Computed values

r²SCAN+rVV10 gives Sr₈NiZn₂ [C2/m] a magnetic moment of 0.02 μB/atom.
r2SCAN predicts that Zr₂VMn₃ [R3̄m] has a magnetic moment of 0.69 μB/atom.
r2SCAN gives Zr₂V₃Rh [R3̄m] a magnetic moment of 0.00 μB/atom.
r2SCAN gives Mg7Pt23Au4 [Cmmm] a magnetic moment of 0.00 μB/atom.